DFT results

According to DFT-r2SCAN, AuCl₄PdRb (P2₁/c, #14) has a unit cell volume of 780.9 Å³ and a number of atoms in the cell of 28.
According to r2SCAN+rVV10, Sc2BrCl2 (C2/m) has a unit cell volume of 502.8 Å³, a number of formula units Z of 4 and a volume per atom of 25.14 Å³.